Computed values

| crystal | symmetry | case | method | remark | result |
|---|---|---|---|---|---|
| BaAlGeH | P3m1 | uniaxial strain ∥ [0001]: +1.5%, transverse dimensions constant | TASK | - | effective mass of electrons 0.45 mₑ |
| intermetallic ZrNb2Al | P4/mmm | In_Al, 1 out of 8 | TASK | - | density of states within about 0.4 eV of the Fermi energy 0.834 states/eV per atom |
| intermetallic Al3Y | Pm-3m | at the lattice parameters of Mg3Y | HSE12 | - | density of states within about 0.2 eV of the Fermi energy 0.559 states/eV per atom |
| LiC2O2 | C2/m | N on O's site, site 4h at 0 0.26 0.5 | r2SCAN with HSE06 band edges | - | number of unpaired spins in charge state 0 1; number of unpaired spins in charge state -1 0.00 |
| Y2ZnAl6 | C2/m | - | PET-MAD-S 1.6 (machine-learned potential) | - | frequency of the lowest Γ-point optical mode (negative values denote imaginary frequencies) 95.18 cm-1 |
| SrAg2GeS4 | I222 | - | optB86b-vdW | doubtful: it includes the strain energy of another functional's geometry | formation enthalpy -0.86 eV per atom |
| MgCrV(PO4)2F2 | P-1 | - | r2SCAN+U | - | effective mass of electrons 3.20 mₑ |
| Te2SO7 | Pmn21 | scheme: MBD, parts: layers | HSE06 without dispersion (on r2SCAN+D4's structures) | - | E_exf (HSE06, no dispersion) 22.5 meV Å⁻² |